First-principles data

Co₅V₂O₈(OH)₄ (C2/m)
functional: r2SCAN+U
EFG Vzz (V): -1.44 ×10²¹ V/m²
quadrupole asymmetry parameter for vanadium: 0.54
V quadrupolar coupling magnitude: 1.81 MHz
highest nuclear quadrupole resonance frequency of vanadium: 0.376 MHz
EFG Vzz (H): 4.14 ×10²¹ V/m²
quadrupole asymmetry parameter for hydrogen: 0.02

ordered W₀.₇₅Mo₀.₂₅Se₂ (P-6m2), at 600 K
functional: r2SCAN+rVV10
lattice thermal conductivity κL: 18 W/m·K
isotopically pure κph: 19 W/m·K
lattice thermal conductivity at a grain size of 100 nm: 10 W/m·K
lattice thermal diffusivity: 9.4 mm²/s
volumetric specific heat at constant volume: 1.96 MJ/(m³ K)
anharmonic phonon linewidth as a percentage of phonon frequency (weighted by heat capacity): 0.51

scandium selenide ScSe₂ (C2/m), Cl on the Se site, site 4i at 0.19 0 0.72, in the growth that favours it most
functional: r2SCAN with HSE06 band edges
defect formation enthalpy with the Fermi energy at midgap: 0.84 eV

Zr₆CBr₁₂ (R-3)
functional: r2SCAN+rVV10
EFG Vzz (Zr): 2.15 ×10²¹ V/m²
quadrupole asymmetry parameter for zirconium: 0.45
Zr quadrupolar coupling magnitude: 9.16 MHz
highest nuclear quadrupole resonance frequency of zirconium: 2.65 MHz
EFG Vzz (C): -0.016 ×10²¹ V/m²
quadrupole asymmetry parameter for carbon: 0.00

C₄H₄N₆ (Fdd2)
functional: r2SCAN meta-GGA
Eg (r2SCAN, no SOC): 4.70 eV

FeCoPt (Imm2)
functional: SevenNet-0 (machine-learned potential)
minimum optical phonon frequency ω_min at the Γ point (imaginary modes negative): 115.3 1/cm

ordered Ga₀.₅Al₀.₅P (I-42d), Si on the Al site
functional: DD-RSH-CAM
(0/+1) CTL above the VBM: 2.36 eV
(0/+1) CTL below the CBM: 0.05 eV

palladium tin arsenide PdSnAs (F-43m)
functional: r2SCAN meta-GGA
minimum Pd–As interatomic distance: 2.73 Å
minimum Pd–Sn interatomic distance: 2.73 Å